DFT results

1. hexagonal Na3Ca3GaP4 (P6_3mc): DFT (r2SCAN) mean longitudinal optical phonon energy 35 meV
2. antifluorite Li2S (Fm-3m): DFT (r2SCAN) mean longitudinal optical phonon energy 58 meV
3. Ba4BiAsO (I4mm): r²SCAN+rVV10 and r²SCAN mean longitudinal optical phonon energy 19 meV
4. LaGaSe2 (Pm): r²SCAN+rVV10 and r²SCAN mean longitudinal optical phonon energy 23 meV
5. LaAuTe2 (Pbcm): r²SCAN+rVV10 and r²SCAN mean longitudinal optical phonon energy 17 meV
6. Te2Se (P63mc): r²SCAN+rVV10 and r²SCAN mean longitudinal optical phonon energy 18 meV
7. tetragonal LiZnPS4 (lithium zinc thiophosphate) (I-4): DFT (r2SCAN) mean longitudinal optical phonon energy 37 meV
8. K2Zn3O4 (C2/c): DFT (r2SCAN) mean longitudinal optical phonon energy 50 meV
9. cubic TiMnCoGe (F-43m): DFT (r2SCAN) mean longitudinal optical phonon energy 45 meV
10. HfZr3S8 (R-3m): r²SCAN+rVV10 and r²SCAN mean longitudinal optical phonon energy 38 meV
11. Sr2NbN3 (Cmc21): DFT (r2SCAN) mean longitudinal optical phonon energy 59 meV
12. cubic Li2CuSb (F-43m): DFT (r2SCAN) mean longitudinal optical phonon energy 32 meV
13. cubic ordered GaSb0.25As0.75 (P-43m): r²SCAN+rVV10 and r²SCAN mean longitudinal optical phonon energy 34 meV
14. cubic LaPdBi (F-43m): r²SCAN+rVV10 and r²SCAN mean longitudinal optical phonon energy 17 meV